First-principles data

Cu3Au-type VPt3, uniaxial strain ε = +1.5% along [001] by PBEsol => lowest optical phonon frequency at Γ (imaginary shown as negative) 106.3 1/cm
Mg5Y (space group No. 65), +3.6% [001]/[100] shear strain by MEAM (force field) => lowest optical phonon frequency at Γ (imaginary shown as negative) 110.5 1/cm
Zr2PtNiSi4 (space group No. 6) by PET-OMat-S (machine-learned potential) => lowest optical phonon frequency at Γ (imaginary shown as negative) -50.24 1/cm
MgS (space group No. 136) by r2SCAN => lowest optical phonon frequency at Γ (imaginary shown as negative) 59.12 1/cm, κl,avg (300 K) 20.15 W/(m K), phonon thermal conductivity κph in the plane normal to c at 300 K 17.79 W/(m K), c-axis lattice thermal conductivity at 300 K 24.86 W/(m K), orientation-averaged phonon thermal conductivity at 300 K for isotopically pure material 20.86 W/(m K)